Computed values

According to r²SCAN, LaZnB5O10 (space group P21/c) has a gap slope with pressure of 48.9 meV/GPa, a calculated gap slope with log volume of -7.73 eV and a hydrostatic bulk modulus of 158 GPa.

At the r2SCAN+U level, spinel MnFe2O4 (space group Fd-3m) shows a gap slope with pressure of -21.3 meV/GPa, a calculated gap slope with log volume of 3.67 eV, a calculated least direct gap slope with log volume of 3.67 eV, a log moment slope with log volume of 0.17 and a hydrostatic bulk modulus of 172 GPa. As measured, it has a bulk modulus of 185 GPa (spinel).